First-principles data

Compound & Space group & Case & Functional & Result \\
\hline
fcc Ir & Fm-3m & +1.6% biaxial strain in the (111) plane & optB86b-vdW & resistivity times mean free path, ρλ (in the basal plane) 3.717 10⁻¹⁶ Ω m²; resistivity times mean free path, ρλ (along c) 3.916 10⁻¹⁶ Ω m²; energy relative to the unstrained cell 16.94 meV/atom; mean in-plane stress, positive in tension 11.41 GPa \\
Ti₄RhAu & P4/mmm & - & PBEsol & resistivity times mean free path, ρλ (in the basal plane) 14.15 10⁻¹⁶ Ω m²; resistivity times mean free path, ρλ (along c) 25.19 10⁻¹⁶ Ω m²; Poisson's ratio (Hill average) 0.315; longitudinal speed of sound in a polycrystal 5.385 km/s; transverse speed of sound in a polycrystal 2.799 km/s; elastic Debye temperature 372.1 K \\
CaNi₃Zn₂ & P6/mmm & - & PBEsol & resistivity times mean free path, ρλ (in the basal plane) 18.05 10⁻¹⁶ Ω m²; resistivity times mean free path, ρλ (along c) 6.661 10⁻¹⁶ Ω m²; Poisson's ratio (Hill average) 0.275; longitudinal speed of sound in a polycrystal 5.459 km/s; transverse speed of sound in a polycrystal 3.040 km/s; elastic Debye temperature 415.1 K \\